Simulation summary

PET-OMAD-S (machine-learned potential) predicts that hexagonal HfTi2 in P-6m2 has a cell volume V (3 atoms) of 54.31 Å³.
PW91 gives Ru5Cu2Al3 in P2/m a volume of the conventional unit cell of 133.8 Å³, a number of atoms in the cell of 10 and a volume per atom of 13.38 Å³.
mBEEF predicts that cubic CsPd2H in Fd-3m has a volume of the conventional unit cell of 613.3 Å³, a number of atoms in the cell of 32 and a volume per atom of 19.17 Å³.
r2SCAN+rVV10 predicts that MgHg3S4 in I-42m has a volume of the unit cell of 396.0 Å³ and a number of atoms in the cell of 16.
r2SCAN0 gives triclinic Ba7Sr8SbO2(O2)15 in P1 a volume of the conventional unit cell (48 atoms) of 741.1 Å³.
r2SCAN predicts that trigonal SrCuAlSi2S7 in P31 has a unit cell volume of 788.8 Å³ and a number of formula units Z of 3.
PET-MAD-S 1.6 (machine-learned potential) gives RuRh3 in Cmmm a volume of the unit cell (Z = 2) of 108.7 Å³.
r2SCAN+U+rVV10 predicts that CrNbO5 in C2 has a unit cell volume (Z = 12) of 1028 Å³ and a volume per atom of 12.24 Å³.
PBE predicts that tetragonal RbLaHf2S6 in P4/mmm has a volume of the conventional unit cell (10 atoms) of 242.7 Å³ and a volume per atom of 24.27 Å³.
PBEsol gives Sn3SiGe4 in R3 a unit cell volume (hexagonal axes) of 555.9 Å³ and a number of atoms in the cell of 24.
HSE06 predicts that tetragonal TaNb2Si2 in P4/mbm has a unit cell volume (Z = 2) of 156.3 Å³.
rev-vdW-DF2 gives tetragonal BaGeBr4 in P4/nmm a conventional cell volume of 379.1 Å³ and a number of formula units Z of 2.
r2SCAN gives orthorhombic YMoN3 in Pmc21 a cell volume V (Z = 2) of 130.2 Å³.
r2SCAN predicts that tetragonal V2Co2PtNi3 in I4mm has a unit cell volume of 188.9 Å³, a number of atoms in the cell of 16 and a volume per atom of 11.81 Å³.
r2SCAN predicts that monoclinic Tl2ZrSe3 in P21/m has a volume of the conventional unit cell of 346.1 Å³ and a number of atoms in the cell of 12.
B3LYP predicts that U3Si in I4/mcm has a unit cell volume of 345.9 Å³ and a number of atoms in the cell of 16.